DFT results

* monoclinic SrPdO5P [C2/c, no. 15]: r2SCAN formation energy per atom -2.14 eV/atom
* GeSe2 [Fdd2]: HSE06+D3 calculated bandgap 2.49 eV [expt.: GeSe2 (amorphous): optical gap 2.2 eV (optical absorption)]
* orthorhombic AgYO [Cmce, no. 64]: r2SCAN stiffness matrix element C11 73.9 GPa, stiffness matrix element C12 60.8 GPa, stiffness matrix element C13 59.6 GPa, stiffness matrix element C22 180 GPa, stiffness matrix element C23 53.6 GPa, stiffness matrix element C33 180 GPa
* orthorhombic CuSnCd2O4 [Imm2, no. 44]: r2SCAN N(E) within ~0.2 eV of E_F 0.234 states/eV per atom
* cubic Ca3NTe [Pm-3m, no. 221]: r2SCAN volume-normalized absorption cross section of a small nanosphere in water (400–700 nm) 9.5 μm²/μm³, volume-normalized absorption cross section of a small nanosphere in water (700–1350 nm) 27 μm²/μm³
* tetragonal SnMg2GeP4 [I-4, no. 82], O_P defect: r²SCAN with HSE06 band edges donor level (0/+) above E_v 0.75 eV, donor level (0/+) below E_c 1.53 eV, acceptor level (-/0) above E_v 1.17 eV, acceptor level (-/0) below E_c 1.11 eV
* triclinic C16H28Cl2N4PdS2 [P-1, no. 2]: r²SCAN+rVV10 average volume per atom 9.8 A^3/atom
* orthorhombic Sn6InSr2 [Immm, no. 71]: r2SCAN mean imaginary dielectric constant ε₂ due to interband transitions at wavelengths of 800 to 2500 nm 19
* Nb4Fe2Ge [P6/mmm]: PBEsol largest atom-resolved magnetic moment 1.11 μB, magnetisation μ_0M 0.00 T, abs((N_↑ − N_↓)/(N_↑ + N_↓)) at E_F 0.00 %, energy advantage of parallel spin alignment over the best alternative arrangement -5 meV per magnetic atom
* monoclinic Zn2TeSe [Cm, no. 8], Se_Zn defect, 2a (0.24, 0, 0.75): HSE06 (remark: further charges may be stable) donor level (0/+) above E_v 0.35 eV, donor level (0/+) below E_c 1.75 eV, transition level (2-/0) above E_v 1.49 eV, transition level (2-/0) below E_c 0.62 eV
* tetragonal Sn2Ir2Ba [I4/mmm, no. 139]: r2SCAN total DOS at the Fermi energy calculated with SOC 0.27 per eV per atom
* Ti(0001) on a Sc2O3(110) substrate: r²SCAN+rVV10 with HSE06 band edges electron Schottky barrier 1.10 eV